{"formula": "Ti2C", "sg": "Cmcm", "xc": "HISS", "calculated band gap Eg [eV]": 0.00}
{"formula": "Mo6 Ta2 W1", "sg": "P-31m", "xc": "hybrid DFT (HSE06)", "calculated band gap Eg [eV]": 0.00}
{"formula": "4H-germanium", "xc": "hybrid DFT (HSE06)", "calculated band gap Eg [eV]": 0.57}
{"formula": "ilmenite sodium bismuthate(V)", "sg": "R-3", "expt.": "band gap 2.6 eV", "xc": "revPBE", "calculated band gap Eg [eV]": 1.14}
{"formula": "N2 Sc4 Te3", "sg": "Pnma", "case": "-1.5% [100] uniaxial strain", "xc": "r²SCANh", "calculated band gap Eg [eV]": 1.87}
{"formula": "TlInSeBr6", "sg": "I-4", "xc": "revM06", "remark": "doubtful: the step to a band edge, which was taken from another method's bands, may not hold here", "calculated band gap Eg [eV]": 3.78}
{"formula": "Ge1 Ni2 Sr2", "sg": "C2/c", "xc": "DFT (r2SCAN)", "calculated band gap Eg [eV]": 0.00}
{"formula": "Cu2 Se3 Zr1", "sg": "C2/m", "xc": "hybrid DFT (HSE06)", "calculated band gap Eg [eV]": 1.21}